At the r2SCAN meta-GGA level, ordered Hf2Ga0.5Al0.5 (space group P4/mcc, no. 124) shows a D(EF) of 0.87 per eV per atom.

According to r2SCAN meta-GGA, Ti4NbZn (space group C2/m) has a D(EF) of 0.96 per eV per atom.

According to r²SCAN+rVV10, La7As5Te (space group Cmcm, no. 63) has a D(EF) of 0.50 per eV per atom.

At the r2SCAN meta-GGA level, Ca3ScIn12 (space group P4/mmm, no. 123) shows a D(EF) of 0.41 per eV per atom.

According to r2SCAN meta-GGA, ScPt2Ge (space group Cmcm, no. 63) has a D(EF) of 0.28 per eV per atom.

According to r2SCAN meta-GGA, La2Cu3Si (space group Fmmm, no. 69) has a D(EF) of 0.65 per eV per atom.

According to r2SCAN meta-GGA, Ti2TaB4 (space group Immm, no. 71) has a D(EF) of 0.28 per eV per atom.

At the r2SCAN meta-GGA level, SrIrAl9 (space group P63/mmc, no. 194) shows a D(EF) of 0.34 per eV per atom.